{"formula": "V2Cr6Mn", "sg": "C2/m, #12", "xc": "r²SCAN", "mean Bader atomic volume of vanadium [Å³]": 11.6, "mean Bader atomic volume of chromium [Å³]": 13.3, "mean Bader atomic volume of manganese [Å³]": 14.3}